Calculated properties

At the r2SCAN with HSE06 band edges level, the point defect V$_{H}$ in tetragonal Ba$_{2}$YHO$_{3}$ in P4/nmm shows a (+1/0) donor level above the valence band of 3.21 eV, a (+1/0) donor level below the conduction band of 1.38 eV, a (0/-1) acceptor level above the valence band of 3.98 eV and a (0/-1) acceptor level below the conduction band of 0.61 eV.
At the r2SCAN+rVV10 with HSE06 band edges level, As on Se's site in 1T-SnSe2 in P-3m1 shows a (+3/+1) transition level above the valence band of 0.75 eV, a (+3/+1) transition level below the conduction band of 0.55 eV, a (+1/-1) transition level above the valence band of 0.81 eV and a (+1/-1) transition level below the conduction band of 0.50 eV.
According to DFT-HSE06, the point defect N$_{S}$ in rhombohedral RbYS$_{2}$ in R$\bar{3}$m has a (0/-1) acceptor level above the valence band of 0.98 eV and a (0/-1) acceptor level below the conduction band of 2.28 eV.
According to DFT-HSE06, the point defect Te$_{Sb}$ in tetragonal Ba$_{2}$GeSb$_{4}$S$_{10}$ in P4$_{2}$/mbc (site 8h at 0.13 0.41 0) has a (+1/-1) transition level above the valence band of 1.07 eV and a (+1/-1) transition level below the conduction band of 0.78 eV.